formula, symmetry, theory, net magnetization [μ_B/atom]
KBiP2O7, "P1, triclinic", DFT-r2SCAN, 0.00